Calculated properties

Task: estimate the r²SCAN result for Y2Pd12Sn7 [P-3].
Answer: volume 19 Å³ per atom

Q: What does r²SCAN give for Sc5Rh4Au [P4/mmm]?
A: The volume is 17 Å³ per atom.

Task: estimate the PBEsol result for Li3MoO3Br3 [R3].
Answer: volume 17 Å³ per atom

Task: estimate the r²SCAN result for MnRhCoSi [F-43m] (-3% biaxial strain in the (001) plane).
Answer: volume 12 Å³ per atom